DFT (r2SCAN) gives MgS5Zn4 (I-4) a total moment μ_tot of 0.00 μB per formula unit. r2SCANh predicts that LiCaBi (F-43m) has a net magnetic moment of 0.00 μB/formula unit. DFT (r2SCAN) gives CdRb2Se4Zn2 (Ibam) a net magnetic moment of 0.00 μB/formula unit. DFT (r2SCAN) gives Pt2PdGa (P4/mmm) a magnetic moment per formula unit of 0.00 μB.